DFT results

| formula | space group | theory | result |
|---|---|---|---|
| scheelite-type RbReO4 | - | PET-MAD-S 1.6 (machine-learned potential) | conventional cell volume (24 atoms) 443.8 Å³ |
| Pt4Cu3 intermetallic | R3, rhombohedral | PET-MAD-S 1.6 (machine-learned potential) | volume of the unit cell (hexagonal axes, 21 atoms) 292.5 Å³; volume per atom 13.93 Å³ |
| CuZnFe4O8 | R3m | r2SCAN meta-GGA | conventional cell volume (hexagonal axes, Z = 3) 441.0 Å³ |
| Hf2IrNi3 | R-3m | AM05 | cell volume (hexagonal axes, 18 atoms) 251.5 Å³ |
| CdSnSe2 | P4/mmm | SevenNet-l3i5 (machine-learned potential) | volume of the unit cell (Z = 1) 102.0 Å³ |
| Cu(OH)Br | P21/c, monoclinic | r2SCAN+rVV10 | unit cell volume 240.6 Å³; number of formula units Z 4 |
| NaLi2Bi | Fm-3m | DFT (PBEsol) | unit cell volume (16 atoms) 331.7 Å³ |
| hafnium titanium germanide HfTiGe2 | Amm2, orthorhombic | PET-MAD-S 1.6 (machine-learned potential) | cell volume (8 atoms) 137.0 Å³; volume per atom 17.12 Å³ |